DFT results

formula, symmetry, expt., theory, result
Mg6O8Sn, Fm-3m, -, r2SCAN shifted to the HSE06 gap, refractive index at long wavelengths 1.73; electronic permittivity 2.98; refractive index at 589 nm 1.74; Abbe number 56; onset of direct absorption at 1 per μm 5.84 eV; theoretical onset above band gap 0.27 eV
BaFe2Si2O7, P21/c, "refractive index 1.74 (andremeyerite, single crystal, at 589 nm, middle principal value, natural crystal, minor Mn and Mg)", r2SCAN+U shifted to the HSE06 gap, refractive index at long wavelengths 1.76; electronic permittivity 3.09; refractive index at 589 nm 1.78; birefringence at long wavelengths 0.018; birefringence at 589 nm 0.023; Abbe number 40
BaF5Fe, P21/c, -, r2SCAN+U shifted to the HSE06 gap, refractive index at long wavelengths 1.54; electronic permittivity 2.36; refractive index at 589 nm 1.55; birefringence at long wavelengths 0.029; birefringence at 589 nm 0.031; Abbe number 52
H6Li2O6Sn, P21/c, -, r2SCAN shifted to the HSE06 gap, refractive index at long wavelengths 1.59; electronic permittivity 2.54; refractive index at 589 nm 1.61; birefringence at long wavelengths 0.013; birefringence at 589 nm 0.014; Abbe number 62
Br4FeKRb, P-1, -, r2SCAN+U+rVV10 shifted to the HSE06 gap, refractive index at long wavelengths 1.71; electronic permittivity 2.92; refractive index at 589 nm 1.74; birefringence at long wavelengths 0.020; birefringence at 589 nm 0.021; Abbe number 30
Cs6S6U, R-3, -, r2SCAN+rVV10 shifted to the HSE06 gap, refractive index at long wavelengths 2.10; electronic permittivity 4.43; refractive index at 589 nm 2.27; birefringence at long wavelengths 0.033; birefringence at 589 nm 0.054; onset of direct absorption at 1 per μm 2.75 eV
Li2TlVSe4, I-42m, -, r2SCAN+rVV10 shifted to the HSE06 gap, refractive index at long wavelengths 2.94; electronic permittivity 8.66; refractive index at 589 nm 2.98; birefringence at long wavelengths 0.110; birefringence at 589 nm 0.139; onset of direct absorption at 1 per μm 1.45 eV
C12H19BO4, P-1, -, r2SCAN+rVV10 shifted to the HSE06 gap, refractive index at long wavelengths 1.67; electronic permittivity 2.79; refractive index at 589 nm 1.70; birefringence at long wavelengths 0.256; birefringence at 589 nm 0.295; Abbe number 27
ClFNa2, P4/nmm, -, r2SCAN shifted to the HSE06 gap, refractive index at long wavelengths 1.49; electronic permittivity 2.21; refractive index at 589 nm 1.50; birefringence at long wavelengths 0.006; birefringence at 589 nm 0.006; Abbe number 51
Mg3Sb2, R-3c, -, r2SCAN shifted to the HSE06 gap+SOC, refractive index at long wavelengths 3.24; electronic permittivity 10.5; refractive index at 589 nm 4.09; birefringence at long wavelengths 0.010; birefringence at 589 nm 0.095; onset of direct absorption at 1 per μm 1.92 eV
C7H5CaNO5, P21/c, -, r2SCAN+rVV10 shifted to the HSE06 gap, refractive index at long wavelengths 1.68; electronic permittivity 2.81; refractive index at 589 nm 1.71; birefringence at long wavelengths 0.147; birefringence at 589 nm 0.163; Abbe number 30
Au2K2P2Se6, C2/m, -, r2SCAN+rVV10 shifted to the HSE06 gap, refractive index at long wavelengths 2.54; electronic permittivity 6.43; refractive index at 589 nm 2.84; birefringence at long wavelengths 0.054; birefringence at 589 nm 0.231; onset of direct absorption at 1 per μm 2.08 eV
SrHfO3, R-3c, -, r2SCAN shifted to the HSE06 gap, refractive index at long wavelengths 1.95; electronic permittivity 3.81; refractive index at 589 nm 1.98; birefringence at long wavelengths 0.023; birefringence at 589 nm 0.024; Abbe number 45
RaSeS2, P-421m, -, r2SCAN+rVV10 shifted to the HSE06 gap, refractive index at long wavelengths 2.45; electronic permittivity 5.98; refractive index at 589 nm 2.61; birefringence at long wavelengths 0.081; birefringence at 589 nm 0.109; onset of direct absorption at 1 per μm 2.62 eV
monoclinic F6FeNa3, -, -, r2SCAN+U shifted to the HSE06 gap, refractive index at long wavelengths 1.42; electronic permittivity 2.02; refractive index at 589 nm 1.43; birefringence at long wavelengths 0.005; birefringence at 589 nm 0.005; Abbe number 54
C4H8N6O2, P21/c, -, r2SCAN+rVV10 shifted to the HSE06 gap, refractive index at long wavelengths 1.74; electronic permittivity 3.02; refractive index at 589 nm 1.77; birefringence at long wavelengths 0.344; birefringence at 589 nm 0.369; Abbe number 33